compound  space group  theory  result
orthorhombic KLu2F7 (potassium lutetium fluoride)  Cmmm, no. 65  SevenNet-0 (machine-learned potential)  unit cell volume 325.0 Å³; number of formula units Z 2; volume per atom 16.25 Å³
monoclinic Ta6C5 (tantalum carbide)  C2/m, no. 12  r2SCAN meta-GGA  unit-cell volume 263.3 Å³; number of formula units Z 2
monoclinic PbGeSi4  Cm, no. 8  DFT-LDA  volume of the conventional unit cell (12 atoms) 266.4 Å³
monoclinic ZnBi2F8 (zinc bismuth fluoride)  C2/m, no. 12  SevenNet-l3i5 (machine-learned potential)  cell volume 327.3 Å³; number of atoms in the cell 22; volume per atom 14.88 Å³
tetragonal Cs2OsO2Br4  I4/mmm, no. 139  r2SCAN+rVV10  unit cell volume 562.9 Å³; number of formula units Z 2
rhombohedral Ba-Sr-Pt-Ga compound BaSrPtGa  R3m, no. 160  MACE-MPA-0 (machine-learned potential)  conventional cell volume (hexagonal axes, 12 atoms) 438.5 Å³; volume per atom 36.54 Å³
TaNbO5  I4mm  DFT-LDA  conventional cell volume (Z = 2) 259.7 Å³
Sc2YAlO6  R-3  PET-MAD-S 1.6+D3(BJ) (machine-learned potential)  unit cell volume (hexagonal axes, Z = 3) 350.4 Å³
orthorhombic MgHg2Se3 (magnesium mercury selenide)  Imm2, no. 44  r2SCAN meta-GGA  volume of the conventional unit cell (12 atoms) 340.6 Å³; volume per atom 28.38 Å³
trigonal In5BN6  P3m1, no. 156  GGA-PBEsol  unit cell volume 167.0 Å³; number of atoms in the cell 12
YBCO (Ba2YCu3O7)  -  PBEsol, at 300 K with vibrations, on the crystal relaxed again in that  volume of the conventional unit cell (Z = 1) 171.0 Å³
L12 MnNi3  Pm-3m, no. 221  PET-OMat-S (machine-learned potential)  volume of the conventional unit cell 44.99 Å³; number of formula units Z 1